Q: What does r²SCAN+rVV10 give for C12H16Br2CuN4O2 (P-1)?
A: The net moment per formula unit is 0.00 μB.

Task: estimate the WC result for Cs2CoCl4F2 (I4/mmm) (remark: another spin order may be lower).
Answer: net magnetic moment 0.95 μB/formula unit

Q: What does DFT (r2SCAN) give for GeSb$_{12}$O$_{20}$ (I23)?
A: The total spin moment is 0.00 μB per formula unit.

Task: estimate the r²SCAN+rVV10 result for CoTe$_{2}$ (cobalt ditelluride) (P$\bar{3}$m1).
Answer: total magnetic moment 0.00 μB/formula unit

Task: estimate the DFT (r2SCAN) result for BaHgGe (P6$_{3}$/mmc).
Answer: total spin moment 0.00 μB per formula unit

Q: What does LDA+U give for Fe$_{3}$GeO$_{4}$ (I$\bar{4}$2m) (remark: not the ground state)?
A: The magnetic moment is 12.0 μB/formula unit.

Q: What does PBEsol+SOC give for Mn$_{2}$RuAuSb$_{2}$ (P$\bar{4}$m2) (remark: another spin order may be lower)?
A: The net moment per formula unit is 7.10 μB.

Q: What does r²SCAN+rVV10 give for Cu3InS4 (I-42m)?
A: The magnetic moment is 0.00 μB per formula unit.

Q: What does DFT (r2SCAN) give for TaNi2 (I4/mmm)?
A: The total spin moment is 0.00 μB per formula unit.

Task: estimate the DFT (r2SCAN) result for RbOsNbO$_{6}$ (Cm).
Answer: magnetic moment 0.00 μB per formula unit

Task: estimate the r²SCAN0 result for CsGdHgSe$_{3}$ (Cmcm) (remark: in its own antiferromagnetic order).
Answer: net moment 0.00 μB/formula unit

Task: estimate the MVS result for Fe$_{9}$SnSi$_{2}$ (Immm) (remark: another spin order may be lower).
Answer: M$_{tot}$ 21.38 μB per formula unit

Task: estimate the DFT (r2SCAN) result for Sc$_{5}$Ta$_{3}$N$_{6}$ (R$\bar{3}$m).
Answer: total spin moment 0.00 μB per formula unit

Task: estimate the DFT (r2SCAN) result for CaCu$_{2}$In (P6$_{3}$/mmc).
Answer: magnetic moment per formula unit 0.00 μB

Q: What does hybrid DFT (HSE06) give for NaLuCdTe$_{3}$ (R3m)?
A: The M$_{tot}$ is 0.00 μB per formula unit.

Q: What does r²SCAN+rVV10 give for Ge2OF2 (C2/m)?
A: The magnetic moment is 0.00 μB/formula unit.

Q: What does PBE+U give for Ca$_{4}$AuMnO$_{6}$ (Cmcm) (remark: another spin order may be lower)?
A: The magnetic moment is 4.00 μB per formula unit.

Q: What does r²SCAN+rVV10 give for Cu$_{2}$ZrSe$_{3}$ (C2/m)?
A: The net magnetic moment per f.u. is 0.00 Bohr magnetons.

Q: What does DFT-LDA give for MnFe (R-3m)?
A: The net magnetic moment is 0.00 μB per formula unit.

Q: What does r²SCAN+rVV10 give for TaCo3CuAs4 (Pm) (remark: the magnetic order is undecided)?
A: The total magnetic moment is 0.92 μB per formula unit.

Q: What does DFT (r2SCAN) give for PbFe4PoO9 (Pmc21)?
A: The magnetic moment is 0.00 μB/formula unit.

Task: estimate the DFT (r2SCAN) result for delta-molybdenum mononitride (P6$_{3}$mc).
Answer: total magnetic moment per formula unit 0.00 μB

Q: What does DFT (r2SCAN) give for Rh16W7SeO48 (Fmmm)?
A: The total magnetic moment per formula unit is 0.00 μB.

Task: estimate the r²SCAN+rVV10 result for Ba$_{2}$Pr$_{3}$As$_{4}$Br (R$\bar{3}$m) (remark: 4f moments left out).
Answer: magnetic moment per formula unit 0.00 μB